r²SCAN run on Hf4Fe7Co in P-3m1 finished: conventional cell volume (12 atoms) = 173.5 Å³
r2SCAN+rVV10 run on Ge₂WO₅ in #9 finished: conventional cell volume = 505.9 Å³, number of formula units Z = 4
r2SCAN+rVV10 run on SrCa3Ge2O8 in Pm finished: conventional cell volume = 169.6 Å³, number of formula units Z = 1, volume per atom = 12.12 Å³
GGA-PBE run on ZnHg₂Se₂Cl₂ in #24 finished: conventional cell volume = 814.0 Å³, number of formula units Z = 4, volume per atom = 29.07 Å³
r²SCAN run on Fe₃Ti₂Si in #194 finished: conventional cell volume (Z = 2) = 154.8 Å³
GGA-PBEsol run on HfSi in Cmmm finished: conventional cell volume (4 atoms) = 68.38 Å³
RPBE run on Sr2HfSnO6 in P4/m finished: conventional cell volume (Z = 1) = 142.3 Å³
r2SCAN0 run on ScLiK₂F₆ in #123 finished: conventional cell volume = 134.7 Å³, number of atoms in the cell = 10
MACE-MPA-0 (machine-learned potential) run on Cd₄BeSe₅ in #82 finished: conventional cell volume (Z = 2) = 539.0 Å³
HSEsol run on Sn₈In₃₂PdS₃₁ in #146 finished: conventional cell volume (hexagonal axes) = 5605 Å³, number of atoms in the cell = 216
GGA-PBEsol run on La2Pt4GaAl3 in P-4m2 finished: conventional cell volume = 190.9 Å³, number of formula units Z = 1, volume per atom = 19.09 Å³
r²SCAN run on manganotapiolite (manganese tantalate) finished: conventional cell volume = 211.5 Å³, number of atoms in the cell = 18
LAK run on InBSb₂ in #115 finished: conventional cell volume = 109.6 Å³, number of atoms in the cell = 4
PET-OMat-S (machine-learned potential) run on PbGeSn2S3Se in Pm finished: conventional cell volume = 209.0 Å³, number of atoms in the cell = 8
r²SCAN run on Al₁₂PdSc₃ in #123 finished: conventional cell volume = 265.4 Å³, number of atoms in the cell = 16
r²SCAN run on Al₂Pt₃La in #63 finished: conventional cell volume (24 atoms) = 453.1 Å³
r²SCAN run on Ac₃TlO₆ in #36 finished: conventional cell volume (Z = 4) = 734.4 Å³
PET-OMat-S (machine-learned potential) run on TiGe₃ in #223 finished: conventional cell volume (8 atoms) = 137.2 Å³, volume per atom = 17.15 Å³
PET-OMat-S (machine-learned potential) run on Cu₄IrNb in #216 finished: conventional cell volume = 311.1 Å³, number of atoms in the cell = 24, volume per atom = 12.96 Å³
SevenNet-l3i5 (machine-learned potential) run on Ni₅Pt₂Fe₃ in #123 finished: conventional cell volume = 121.3 Å³, number of formula units Z = 1
r²SCAN run on NbTiN₂ in #123 finished: conventional cell volume = 40.64 Å³, number of formula units Z = 1, volume per atom = 10.16 Å³
MACE-MPA-0 (machine-learned potential) run on Sr2Ni2Si5Ge in Amm2 finished: conventional cell volume = 355.6 Å³, number of atoms in the cell = 20
HSE run on AgNi₂Sb in #225 finished: conventional cell volume = 230.5 Å³, number of formula units Z = 4
GGA-PBEsol run on Al₃Hf₈Ge in #89 finished: conventional cell volume (12 atoms) = 233.7 Å³
r2SCAN+rVV10 run on hcp In in P63/mmc finished: conventional cell volume (2 atoms) = 51.62 Å³
r²SCAN run on Mg₃K₂H₈ in #12 finished: conventional cell volume (Z = 2) = 376.2 Å³
MS2 run on rock-salt hafnium mononitride finished: conventional cell volume = 90.87 Å³, number of atoms in the cell = 8
GGA-PBEsol run on tin(IV) selenide in #87 finished: conventional cell volume = 739.0 Å³, number of atoms in the cell = 24
PBE0 run on AlNb₄C₃ MAX phase finished: conventional cell volume = 204.2 Å³, number of atoms in the cell = 16, volume per atom = 12.76 Å³
PET-OMAD-S (machine-learned potential) run on AlReGe in #129 finished: conventional cell volume = 85.54 Å³, number of formula units Z = 2
r²SCAN run on Heusler InPd₂Zr finished: conventional cell volume (Z = 4) = 285.0 Å³
PBE+D3(BJ) run on In₂TeSe in #160 finished: conventional cell volume (hexagonal axes) = 386.8 Å³, number of atoms in the cell = 12, volume per atom = 32.23 Å³